## Tb3AlC [Pm-3m]
r²SCAN results
cell volume (5 atoms): 118.0 Å³

## Cd3SeTe2 [P-4m2]
PET-MAD-S 1.6 (machine-learned potential) results
unit cell volume (12 atoms): 396.6 Å³
volume per atom: 33.05 Å³

## KNaIn₂O₄ [R-3m, rhombohedral]
r²SCAN results
unit cell volume (hexagonal axes, 24 atoms): 321.8 Å³

## Ni3PdIn8 [Pm-3m]
MACE-MPA-0 (machine-learned potential) results
unit cell volume: 250.7 Å³
number of atoms in the cell: 12

## Ca2TaIr4Si3 [P-4m2]
r²SCAN results
volume of the unit cell: 174.9 Å³
number of formula units Z: 1

## O3-NaScO2 [R-3m]
HSE results
cell volume V (hexagonal axes, 12 atoms): 140.2 Å³
volume per atom: 11.68 Å³

## Ag₅In [R32, rhombohedral]
HSE results
volume of the unit cell (hexagonal axes): 329.8 Å³
number of atoms in the cell: 18

## Fr₂PCl₇ [Fm-3m, cubic]
r2SCAN+rVV10 results
volume of the unit cell: 1158 Å³
number of atoms in the cell: 40

## BaSrLaTaO₆ [Cm, monoclinic]
SevenNet-0 (machine-learned potential) results
unit cell volume (20 atoms): 321.0 Å³

## CuAl3 [R-3m]
GGA-PBE results
volume of the conventional unit cell (hexagonal axes): 181.7 Å³
number of formula units Z: 3

## SrAu₂Ga [R-3m, rhombohedral]
GGA-PBEsol results
conventional cell volume (hexagonal axes, 12 atoms): 277.8 Å³

## Cu [Fm-3m]
r²SCAN results
cell volume (4 atoms): 45.79 Å³
volume per atom: 11.45 Å³

## Tl₂AlGaS₄ [I-42m, tetragonal]
r²SCAN results
unit cell volume: 400.7 Å³
number of formula units Z: 2

## Y₂Zr₄In₃N₃ [C2/c, monoclinic]
r²SCAN results
volume of the unit cell (Z = 4): 890.9 Å³
volume per atom: 18.56 Å³

## Al₂SbBi [I-42d, tetragonal]
r²SCAN results
cell volume: 492.9 Å³
number of atoms in the cell: 16

## NaGeAs [R3m]
r2SCAN+rVV10 results
unit cell volume (hexagonal axes, Z = 3): 208.3 Å³

## BaTiAs₂O₈ [C2/m, monoclinic]
r²SCAN results
volume of the conventional unit cell (24 atoms): 355.9 Å³

## tetradymite-type Hf₂PTe₂
rVV10 results
unit cell volume (hexagonal axes): 380.9 Å³
number of formula units Z: 3
volume per atom: 25.39 Å³

## NiFeO(AsO₄) [P-1, triclinic]
HSE results
cell volume V: 349.1 Å³
number of formula units Z: 4

## Cu₄C₄N₄TeSeS₂ [Cm, monoclinic]
MACE-MPA-0 (machine-learned potential) results
conventional cell volume: 631.4 Å³
number of formula units Z: 2
volume per atom: 19.73 Å³

## MgCd4ZnO6 [Pm]
SevenNet-l3i5 (machine-learned potential) results
unit-cell volume (Z = 1): 225.5 Å³
volume per atom: 18.80 Å³

## lonsdaleite Si
rMS-RPBEl results
unit cell volume (4 atoms): 81.61 Å³
volume per atom: 20.40 Å³

## W₃N [P6₃22, hexagonal]
r2SCAN+SOC results
conventional cell volume: 105.7 Å³
number of formula units Z: 2

## beta-Cs₂SO₄
PET-OMATPES (a learned potential that was trained on r2SCAN), at its own relaxed structure and not DFT's results
cell volume V (Z = 4): 566.4 Å³